Calculated properties

[r2SCAN meta-GGA] Ga2PSb (No. 25): unit cell volume = 388.5 Å³, number of formula units Z = 4
[DFT (PBE)] CoFe (Cmmm): volume of the conventional unit cell (4 atoms) = 45.82 Å³, volume per atom = 11.46 Å³
[DFT-LDA] HfGeO4 (hafnium germanate) (No. 115): cell volume = 60.65 Å³, number of formula units Z = 1
[MACE-MPA-0 (machine-learned potential)] MgTiO3 (Cm): unit cell volume (20 atoms) = 204.6 Å³
[DFT (PBEsol)] V4In2CN (P-3m1): unit cell volume (Z = 1) = 103.0 Å³
[rev-vdW-DF2] HfSe3 (hafnium triselenide) (No. 60): conventional cell volume = 1161 Å³, number of formula units Z = 12, volume per atom = 24.18 Å³
[r²SCAN+rVV10] Ag2ZnSiO4 (No. 121): cell volume (Z = 2) = 202.1 Å³
[r²SCAN+rVV10] PdS (palladium(II) sulfide) (No. 123): cell volume (Z = 2) = 94.40 Å³
[r2SCAN meta-GGA] Cr8Co (I4/mmm) (remark: doubtful): cell volume = 204.6 Å³, number of atoms in the cell = 18
[r²SCAN+rVV10] antiperovskite Nd3InN: cell volume V = 125.8 Å³, number of atoms in the cell = 5
[DFT (PBE)] WTiO4 (No. 65): volume of the unit cell = 132.5 Å³, number of formula units Z = 2, volume per atom = 11.04 Å³
[DFT (PBEsol)] Sc4PS2 (No. 63): unit cell volume (28 atoms) = 505.0 Å³, volume per atom = 18.04 Å³